compound; space group; system; method; result
MgTi2Pd3; P4/mmm; -; r²SCAN; "antiferromagnetic ordering temperature 122 K; mean-field critical temperature 292 K; T_CW 266 K; magnon bandwidth 484 meV"
COSe; R3m; at 4 GPa; HISS; average electron effective mass 1.06 m_e